Calculated properties

With PBEsol, we obtain for Ba2YAgO4 in P4/mmm a unit-cell volume (8 atoms) of 157.5 Å³ and a volume per atom of 19.68 Å³.
Calculations on TiW8 in I4/mmm with EAM (force field) yield a unit cell volume (18 atoms) of 288.2 Å³.
Calculations on open-framework Si (Si24) in Cmcm with MACE-MPA-0 (machine-learned potential) yield a volume of the conventional unit cell of 521.2 Å³ and a number of atoms in the cell of 24.
With r2SCAN+rVV10, we obtain for lead lutetium bismuth telluride (PbLu6Bi9Te24) in R3m a volume of the conventional unit cell (hexagonal axes, 120 atoms) of 4103 Å³.
With HSE06, we obtain for cesium rubidium scandium sulfide (CsRb3Sc4S8) in R3m a cell volume (hexagonal axes, 48 atoms) of 1191 Å³.
With SevenNet-l3i5 (machine-learned potential), we obtain for tungsten vanadium nitride (WVN) in R3m a cell volume (hexagonal axes, Z = 3) of 103.0 Å³.
With r2SCAN+rVV10, we obtain for In2Ga4O9 in P-3c1 a unit cell volume (Z = 2) of 316.5 Å³.
Calculations on Sr3CdF8 in Pm-3m with PBE yield a volume of the unit cell (12 atoms) of 192.3 Å³.
Calculations on strontium hafnium titanium oxide (Sr2HfTiO6) in I4/m with HSE06 yield a volume of the conventional unit cell of 253.8 Å³ and a number of formula units Z of 2.
With r2SCAN, we obtain for CrB-type VB in Cmcm a unit-cell volume of 71.74 Å³ and a number of atoms in the cell of 8.
With r2SCAN+D3(BJ), we obtain for Cs3TaO2S2 in Imm2 a unit cell volume of 530.7 Å³, a number of atoms in the cell of 16 and a volume per atom of 33.17 Å³.
Calculations on yttrium scandium aluminum phosphide (YSc2Al2P5) in R3m with PBE yield a volume of the conventional unit cell (hexagonal axes, 30 atoms) of 556.6 Å³.
Calculations on Ti2F3Br3 in Amm2 with LDA yield a conventional cell volume of 343.6 Å³ and a number of atoms in the cell of 16.
With PBE, we obtain for Zr4CoP in P4/mcc a volume of the unit cell (12 atoms) of 222.8 Å³.
With PBEsol, we obtain for InGeSb2 in R-3m a volume of the conventional unit cell (hexagonal axes) of 306.0 Å³ and a number of formula units Z of 3.
Calculations on copper silver iodide (CuAgI2) in P-4m2 with PBE yield a unit cell volume (4 atoms) of 129.3 Å³.
With r2SCAN+U, we obtain for chromium rhodium plutonium oxide (Cr2RhPuO8) in Cmmm a unit cell volume (Z = 2) of 263.0 Å³.
With PBEsol, we obtain for Ag4OF in P2/m a unit cell volume of 84.16 Å³, a number of formula units Z of 1 and a volume per atom of 14.03 Å³.
Calculations on intermetallic CuInSn in I4mm with PET-OMat-S (machine-learned potential) yield a volume of the unit cell (6 atoms) of 128.2 Å³ and a volume per atom of 21.37 Å³.
Calculations on molybdenum chromium carbide (MoCr47C48) in P-62m with r2SCAN yield a unit cell volume of 790.1 Å³ and a number of atoms in the cell of 96.
With r2SCAN, we obtain for intermetallic Hf3Al in Pmmn a volume of the unit cell of 162.9 Å³, a number of atoms in the cell of 8 and a volume per atom of 20.36 Å³.
Calculations on LiNO3 in R-3c with PBEsol+U yield a cell volume (hexagonal axes, Z = 6) of 285.1 Å³.
With r2SCAN, we obtain for intermetallic CaCu2Ga3 in P6/mmm a unit cell volume of 99.24 Å³ and a number of formula units Z of 1.
Calculations on manganese tin nitride (Mn2SnN4) in Fd-3m with r2SCAN yield a conventional cell volume (Z = 8) of 597.5 Å³ and a volume per atom of 10.67 Å³.